Calculated properties

When lutetium digermanate (C2/m, No. 12) is calculated with r2SCAN, the Raman shift of the strongest line is 819 cm⁻¹, the percent area of the most intense Raman band is 37, the Raman efficiency (strongest line) is 100 ×10⁻⁹ per cm per sr, the Raman scattering efficiency integrated over the whole spectrum is 280 ×10⁻⁹ per cm per sr and the isotropic average of the electronic dielectric tensor is 3.33.
When BiGaO3 (Pmc21, No. 26) is calculated with r2SCAN, the Raman shift of the strongest line is 174 cm⁻¹, the percent area of the most intense Raman band is 32, the Raman efficiency (strongest line) is 390 ×10⁻⁹ per cm per sr, the Raman scattering efficiency integrated over the whole spectrum is 1200 ×10⁻⁹ per cm per sr and the isotropic average of the electronic dielectric tensor is 5.15.
When FK5La4O16Si4 (I-4, No. 82) is calculated with r2SCAN, the Raman shift of the strongest line is 238 cm⁻¹, the percent area of the most intense Raman band is 17, the Raman efficiency (strongest line) is 32 ×10⁻⁹ per cm per sr, the Raman scattering efficiency integrated over the whole spectrum is 190 ×10⁻⁹ per cm per sr and the isotropic average of the electronic dielectric tensor is 3.11.
We ran r2SCAN+rVV10 and r2SCAN on Mg4TeSe3 (R3m) and found that its Raman shift of the strongest line is 331 cm⁻¹, its percent area of the most intense Raman band is 24, its Raman efficiency (strongest line) is 21 ×10⁻⁹ per cm per sr, its Raman scattering efficiency integrated over the whole spectrum is 89 ×10⁻⁹ per cm per sr and its isotropic average of the electronic dielectric tensor is 4.48.
When Cu4Se4Ti (I-42m, No. 121) is calculated with r2SCAN, the Raman shift of the strongest line is 244 cm⁻¹, the percent area of the most intense Raman band is 47, the Raman efficiency (strongest line) is 12000 ×10⁻⁹ per cm per sr, the Raman scattering efficiency integrated over the whole spectrum is 24000 ×10⁻⁹ per cm per sr and the isotropic average of the electronic dielectric tensor is 9.78.
We ran r2SCAN on sinhalite (AlBMgO4) and found that its Raman shift of the strongest line is 749 cm⁻¹, its percent area of the most intense Raman band is 15, its Raman efficiency (strongest line) is 4.7 ×10⁻⁹ per cm per sr, its Raman scattering efficiency integrated over the whole spectrum is 31 ×10⁻⁹ per cm per sr and its isotropic average of the electronic dielectric tensor is 2.82.
We ran r2SCAN on Ca2Si5N8 (Cc) and found that its Raman shift of the strongest line is 154 cm⁻¹, its percent area of the most intense Raman band is 9, its Raman efficiency (strongest line) is 14 ×10⁻⁹ per cm per sr, its Raman scattering efficiency integrated over the whole spectrum is 150 ×10⁻⁹ per cm per sr and its isotropic average of the electronic dielectric tensor is 4.06.
We ran r2SCAN+rVV10 and r2SCAN on SnGeS2 (Pmn21) and found that its Raman shift of the strongest line is 206 cm⁻¹, its percent area of the most intense Raman band is 23, its Raman efficiency (strongest line) is 14000 ×10⁻⁹ per cm per sr, its Raman scattering efficiency integrated over the whole spectrum is 61000 ×10⁻⁹ per cm per sr and its isotropic average of the electronic dielectric tensor is 11.97.
We ran r2SCAN on CuAu-ordered copper aluminium disulphide and found that its Raman shift of the strongest line is 342 cm⁻¹, its percent area of the most intense Raman band is 50, its Raman efficiency (strongest line) is 760 ×10⁻⁹ per cm per sr, its Raman scattering efficiency integrated over the whole spectrum is 1500 ×10⁻⁹ per cm per sr and its isotropic average of the electronic dielectric tensor is 5.94.
We ran r2SCAN on B2Ba2MgO6 (R-3m, No. 166) and found that its Raman shift of the strongest line is 62 cm⁻¹, its percent area of the most intense Raman band is 59, its Raman efficiency (strongest line) is 110 ×10⁻⁹ per cm per sr, its Raman scattering efficiency integrated over the whole spectrum is 180 ×10⁻⁹ per cm per sr and its isotropic average of the electronic dielectric tensor is 3.27.
We ran r2SCAN on CaAl2O4 (P63) and found that its Raman shift of the strongest line is 519 cm⁻¹, its percent area of the most intense Raman band is 35, its Raman efficiency (strongest line) is 27 ×10⁻⁹ per cm per sr, its Raman scattering efficiency integrated over the whole spectrum is 76 ×10⁻⁹ per cm per sr and its isotropic average of the electronic dielectric tensor is 2.77.
We ran r2SCAN on caesium iodate (R3m, No. 160) and found that its Raman shift of the strongest line is 767 cm⁻¹, its percent area of the most intense Raman band is 48, its Raman efficiency (strongest line) is 680 ×10⁻⁹ per cm per sr, its Raman scattering efficiency integrated over the whole spectrum is 1400 ×10⁻⁹ per cm per sr and its isotropic average of the electronic dielectric tensor is 3.19.